{"formula": "monoclinic Gd1 Ni2 O4", "sg": "C2/c, No. 15", "xc": "r2SCAN+U", "elastic constant (C11) [GPa]": 204, "elastic constant (C12) [GPa]": 109, "elastic constant (C13) [GPa]": 124, "elastic constant (C22) [GPa]": 391, "elastic constant (C23) [GPa]": 139, "elastic constant (C33) [GPa]": 224}
{"formula": "ZrGe", "sg": "Cmcm", "xc": "r²SCAN", "mean Bader basin volume (Zr) [Å³]": 15.6, "mean Bader basin volume (Ge) [Å³]": 21.9}
{"formula": "orthorhombic Al9 Mo1 Nb2", "sg": "Fmmm, No. 69", "xc": "r²SCAN", "energy of formation [eV per atom]": -0.4}
{"formula": "rhombohedral Ba1 Ir2 Ni1", "sg": "R3m, No. 160", "xc": "r²SCAN", "elastic constant (C11) [GPa]": 268, "elastic constant (C12) [GPa]": 124, "elastic constant (C13) [GPa]": 20.2, "elastic constant (C33) [GPa]": 143, "elastic constant (C44) [GPa]": 10.5, "elastic constant (C14) [GPa]": 6.7}
{"formula": "orthorhombic Hf4 Sc1 Zr3", "sg": "Pmm2, No. 25", "xc": "r²SCAN", "elastic constant (C11) [GPa]": 222, "elastic constant (C12) [GPa]": 47.6, "elastic constant (C13) [GPa]": 39.4, "elastic constant (C22) [GPa]": 162, "elastic constant (C23) [GPa]": 81.1, "elastic constant (C33) [GPa]": 164}
{"formula": "CaS2C2O6F6", "sg": "R-3", "case": "+1.2% biaxial strain in the (0001) plane", "xc": "GW (G0W0@HSE06)", "calculated smallest direct gap [eV]": 10.78}
{"formula": "rhombohedral gadolinium oxide", "sg": "R-3c, No. 167", "case": "at 600 K", "xc": "r²SCAN", "lattice thermal conductivity (a) [W/(m K)]": 5.0, "lattice thermal conductivity (b) [W/(m K)]": 5.0, "lattice thermal conductivity (c) [W/(m K)]": 4.2}
{"formula": "PdZnO2", "sg": "R-3m", "case": "+1.8% shear strain between [1-100] and [0001]", "xc": "SCAN+rVV10", "density of states within about 0.2 eV of the Fermi level [states/eV per atom]": 0.654, "mean Fermi velocity [10⁵ m/s]": 3.848}